monoclinic Tl3Pb2UTe6 (space group C2/m) | r²SCAN+rVV10 | hull distance: 0.0 meV/atom | cohesive energy: 3.43 eV atom⁻¹ | crystallographic density D_x: 7.98 g cm⁻³ | E_form (SOC): -0.520 eV atom⁻¹
monoclinic Ca3C3S (space group Cm) | DFT (r2SCAN) | hull distance: 79 meV/atom | cohesive energy: 5.40 eV atom⁻¹ | crystallographic density D_x: 2.56 g cm⁻³
orthorhombic Sr3Fe2N4 (space group Pnna) | DFT (r2SCAN) | hull distance: 5 meV/atom | cohesive energy: 4.47 eV atom⁻¹ | crystallographic density D_x: 5.10 g cm⁻³
Mg(VO)2(PO4)2 (space group C2/m) | r²SCAN+U | hull distance: 33 meV/atom | crystallographic density D_x: 3.16 g cm⁻³
tetragonal Tl4PuO5 (space group I4/m) | DFT (r2SCAN) | hull distance: 34 meV/atom | cohesive energy: 4.13 eV atom⁻¹ | crystallographic density D_x: 9.86 g cm⁻³ | E_form (SOC): -1.537 eV atom⁻¹
monoclinic LiTiF5 (space group C2/c) | DFT (r2SCAN) | hull distance: 12 meV/atom | cohesive energy: 5.06 eV atom⁻¹ | crystallographic density D_x: 2.74 g cm⁻³
monoclinic Na3GaCr2Se6 (space group C2/m) | DFT (r2SCAN) | hull distance: 43 meV/atom | cohesive energy: 3.38 eV atom⁻¹ | crystallographic density D_x: 4.72 g cm⁻³
monoclinic Rb3CePr2S6 (space group C2/m) | r²SCAN+rVV10 (remark: 4f levels left out) | hull distance: 0.0 meV/atom | crystallographic density D_x: 4.08 g cm⁻³ | net magnetic moment excluding Pr 4f moments: 1 μB per formula unit
monoclinic NaLiTlCl3 (space group P2_1/m) | r²SCAN+rVV10 | hull distance: 46 meV/atom | cohesive energy: 3.29 eV atom⁻¹ | crystallographic density D_x: 3.75 g cm⁻³ | E_form (SOC): -1.752 eV atom⁻¹
K2(N3)I (space group P4/mbm) | DFT (r2SCAN) | hull distance: 8 meV/atom | cohesive energy: 3.58 eV atom⁻¹ | crystallographic density D_x: 2.88 g cm⁻³ | E_form (SOC): -0.684 eV atom⁻¹
tetragonal Rb2ZrBr4Cl2 (space group I4/mmm) | r²SCAN+rVV10 | hull distance: 2 meV/atom | cohesive energy: 3.82 eV atom⁻¹ | crystallographic density D_x: 3.82 g cm⁻³
triclinic MoSe4I (space group P-1) | r²SCAN+rVV10 | hull distance: 0.0 meV/atom | cohesive energy: 3.43 eV atom⁻¹ | crystallographic density D_x: 5.41 g cm⁻³ | E_form (SOC): -0.379 eV atom⁻¹
Cu4O(PO4)2 (space group Pnma) | r²SCAN+U | hull distance: 3 meV/atom | crystallographic density D_x: 4.48 g cm⁻³
triclinic Sr4Co3C5 (space group P-1) | DFT (r2SCAN) | hull distance: 57 meV/atom | cohesive energy: 5.02 eV atom⁻¹ | crystallographic density D_x: 4.52 g cm⁻³
monoclinic CoGaTeO6 (space group C2/c) | r²SCAN+U | hull distance: 108 meV/atom | crystallographic density D_x: 6.22 g cm⁻³ | E_form (SOC): -1.359 eV atom⁻¹
rhombohedral NaLa2PaO6 (space group R3) | DFT (r2SCAN) | hull distance: 93 meV/atom | cohesive energy: 6.69 eV atom⁻¹ | crystallographic density D_x: 6.35 g cm⁻³ | E_form (SOC): -3.471 eV atom⁻¹
Sr21Co14O43 (space group P-1) | r²SCAN+U | hull distance: 11 meV/atom | crystallographic density D_x: 5.28 g cm⁻³
monoclinic K2TiH2F8 (space group P2_1/c) | DFT (r2SCAN) | hull distance: 1 meV/atom | cohesive energy: 4.35 eV atom⁻¹ | crystallographic density D_x: 2.58 g cm⁻³
NaFeCr2O8 (space group C2/m) | r²SCAN+U | hull distance: 0.0 meV/atom | crystallographic density D_x: 3.22 g cm⁻³
C16H15ClN2O (space group P-1) | r²SCAN+rVV10 | hull distance: 227 meV/atom | cohesive energy: 5.00 eV atom⁻¹ | crystallographic density D_x: 1.40 g cm⁻³
monoclinic Ca4Si2O7F2 (space group P2_1/c) | DFT (r2SCAN) | hull distance: 0.0 meV/atom | cohesive energy: 6.13 eV atom⁻¹ | crystallographic density D_x: 3.00 g cm⁻³; vs measured: density = 2.98 g/cm³ (cuspidine, calculated from X-ray cell)
monoclinic AmZr2F12 (space group C2/m) | DFT (r2SCAN) | hull distance: 12 meV/atom | cohesive energy: 5.47 eV atom⁻¹ | crystallographic density D_x: 5.52 g cm⁻³ | E_form (SOC): -3.886 eV atom⁻¹
orthorhombic SrGe6N8 (space group Imm2) | DFT (r2SCAN) | hull distance: 0.0 meV/atom | cohesive energy: 4.55 eV atom⁻¹ | crystallographic density D_x: 5.17 g cm⁻³
tetragonal LiBaNpF8 (space group I-4) | DFT (r2SCAN) | hull distance: 35 meV/atom | cohesive energy: 5.03 eV atom⁻¹ | crystallographic density D_x: 5.12 g cm⁻³ | E_form (SOC): -3.681 eV atom⁻¹
orthorhombic BaSi2O2N2 (space group Pbcn) | DFT (r2SCAN) | hull distance: 0.0 meV/atom | cohesive energy: 6.09 eV atom⁻¹ | crystallographic density D_x: 4.53 g cm⁻³
monoclinic SrPd4P6 (space group C2/c) | DFT (r2SCAN) | hull distance: 18 meV/atom | cohesive energy: 4.17 eV atom⁻¹ | crystallographic density D_x: 6.07 g cm⁻³
orthorhombic Yb(CO3)(OH) (space group P2_12_12_1) | DFT (r2SCAN) | hull distance: 0.0 meV/atom | cohesive energy: 5.49 eV atom⁻¹ | crystallographic density D_x: 5.95 g cm⁻³ | E_form (SOC): -2.168 eV atom⁻¹
riotintoite (Al(SO4)(OH)·3H2O) | r²SCAN+rVV10 | hull distance: 0.0 meV/atom | cohesive energy: 4.25 eV atom⁻¹ | crystallographic density D_x: 2.23 g cm⁻³; vs measured: density = 2.129 g/cm³ (riotintoite, single crystal, calculated from cell and empirical formula, X-ray)
tetragonal MgCoPt2 (space group P4/mmm) | DFT (r2SCAN) | hull distance: 74 meV/atom | cohesive energy: 4.93 eV atom⁻¹ | crystallographic density D_x: 13.63 g cm⁻³ | E_form (SOC): -0.455 eV atom⁻¹
monoclinic K2PaU2Se6 (space group C2/m) | r²SCAN+rVV10 | hull distance: 32 meV/atom | cohesive energy: 4.98 eV atom⁻¹ | crystallographic density D_x: 5.87 g cm⁻³ | E_form (SOC): -1.605 eV atom⁻¹
tetragonal Al2SbAs (space group P-4m2) | r²SCAN+rVV10 | hull distance: 37 meV/atom | cohesive energy: 3.72 eV atom⁻¹ | crystallographic density D_x: 4.03 g cm⁻³ | E_form (SOC): -0.384 eV atom⁻¹
triclinic U2I6Br (space group P1) | r²SCAN+U | hull distance: 50 meV/atom | crystallographic density D_x: 4.55 g cm⁻³